crystal & symmetry & theory & electron-phonon coupling parameter & conduction-electron mean free path at 300 K [nm] \\
\hline
ordered TaW$_{0.5}$Mo$_{1.5}$ & Amm2 & r2SCAN & 0.260 & 17.66 \\
ordered W$_{0.5}$Mo$_{0.5}$Pt & Pmm2 & r2SCAN & 0.370 & 6.800 \\